DFT results

We ran r2SCAN meta-GGA on CaCu2GeSe4 (space group I-42m) and found that its unit cell volume (16 atoms) is 383.4 Å³.
When Co₃PdNi (space group Cmcm) is calculated with r2SCAN meta-GGA, the cell volume is 233.3 Å³ and the number of atoms in the cell is 20.
When Nb₂SiP (space group P4mm) is calculated with HSE06 hybrid DFT, the cell volume V (Z = 1) is 61.80 Å³.
We ran r²SCAN0 on chalcopyrite copper gallium sulfide and found that its cell volume (16 atoms) is 298.2 Å³.
We ran r2SCAN meta-GGA on Li₂EuSiTe₄ (space group I4̄2m) and found that its unit cell volume is 474.2 Å³, its number of atoms in the cell is 16 and its volume per atom is 29.64 Å³.
When Zr6As2O (space group C2/m) is calculated with r2SCAN meta-GGA, the conventional cell volume is 333.4 Å³ and the number of formula units Z is 2.
We ran PET-OMat-S (machine-learned potential) on LiC (space group Immm) and found that its unit-cell volume (8 atoms) is 93.71 Å³.
When BC2N (space group Amm2) is calculated with DFT (PBE), the unit cell volume (Z = 2) is 90.48 Å³.
We ran DFT (PBEsol) on LiF (space group P63/mmc) and found that its cell volume (Z = 2) is 37.72 Å³.
When BiSbTe3 (space group R3m) is calculated with PBE+D3, the cell volume (hexagonal axes) is 508.4 Å³ and the number of formula units Z is 3.
We ran DFT (PBEsol) on ordered AlP₀.₄As₀.₆ (space group I4̄m2) and found that its cell volume (20 atoms) is 438.0 Å³.
When CaFeSbO₅ (space group C2/c) is calculated with r²SCAN+U, the unit cell volume (32 atoms) is 417.6 Å³.
We ran r²SCAN+U on MgFeMo₂O₈ (space group P2) and found that its cell volume V is 132.2 Å³, its number of atoms in the cell is 12 and its volume per atom is 11.02 Å³.
When magnesium sulfide (space group P4₂/mnm) is calculated with SOGGA, the unit cell volume (8 atoms) is 187.0 Å³.
We ran r²SCAN+rVV10 on wurtzite-derived orthorhombic zinc tin nitride (space group Pna2₁) and found that its conventional cell volume is 214.2 Å³ and its number of atoms in the cell is 16.
When Ga5Sb3Te3 (space group Pmm2) is calculated with r²SCAN+rVV10, the cell volume is 329.3 Å³ and the number of atoms in the cell is 11.
We ran DFT (PBEsol) on BaMn₂Sb₂ (space group I4/mmm) (remark: not the ground state) and found that its cell volume (10 atoms) is 246.3 Å³ and its volume per atom is 24.63 Å³.
When AgCu₂AsSe₄ (space group P4̄2m) is calculated with DFT (PBEsol), the conventional cell volume is 158.9 Å³, the number of atoms in the cell is 8 and the volume per atom is 19.87 Å³.
When TiCu₂Al (space group Pm3̄m) is calculated with EAM (force field), the cell volume (16 atoms) is 232.3 Å³ and the volume per atom is 14.52 Å³.
When Cs3Rb2CuSb2 (space group R-3m) is calculated with r2SCAN meta-GGA, the conventional cell volume (hexagonal axes) is 1014 Å³ and the number of formula units Z is 3.
We ran vdW-DF3-opt2 on Sc₃CrO₆ (space group R3̄) and found that its unit cell volume (hexagonal axes) is 678.0 Å³, its number of formula units Z is 6 and its volume per atom is 11.30 Å³.
We ran MACE-MPA-0 (machine-learned potential) on Mg₂Cd₂ZnSe₅ (space group Cm) and found that its cell volume V (20 atoms) is 551.6 Å³ and its volume per atom is 27.58 Å³.
When GdPd₂Si₂ (space group I4/mmm) is calculated with r2SCAN meta-GGA, the cell volume V (10 atoms) is 171.7 Å³.
When TaNb₂W₂Mo (space group Amm2) is calculated with HSE06 hybrid DFT, the unit-cell volume (Z = 2) is 199.5 Å³.
When NiIrCuGe (space group F4̄3m) is calculated with r2SCAN meta-GGA, the cell volume V is 200.3 Å³, the number of atoms in the cell is 16 and the volume per atom is 12.52 Å³.
We ran DFT (PBEsol) on Hf3ZrSe8 (space group C2/m) (remark: doubtful: it relaxed to a cell whose proportions differ from the given one's by over 8%) and found that its conventional cell volume is 611.2 Å³, its number of formula units Z is 2 and its volume per atom is 25.46 Å³.
We ran r²SCAN+SOC on MoCuAl₄ (space group P4/mmm) and found that its cell volume V (Z = 1) is 102.1 Å³ and its volume per atom is 17.02 Å³.
When Zr₃PtCu₂Zn₃ (space group P6̄2m) is calculated with TM, the unit cell volume (Z = 1) is 146.2 Å³ and the volume per atom is 16.25 Å³.
When Ca₂W₃O₈ (space group Cm) is calculated with r²SCAN+rVV10, the unit cell volume is 323.4 Å³, the number of atoms in the cell is 26 and the volume per atom is 12.44 Å³.
We ran r²SCAN+D4 on CH9P2O2N (space group P1) and found that its unit-cell volume (Z = 1) is 158.2 Å³.
When Tl₃SbO₃ (space group P2₁/c) is calculated with r²SCAN+rVV10, the volume of the unit cell (28 atoms) is 607.9 Å³.
When NbCuAl (space group I4mm) is calculated with r2SCAN meta-GGA, the unit cell volume is 88.14 Å³, the number of formula units Z is 2 and the volume per atom is 14.69 Å³.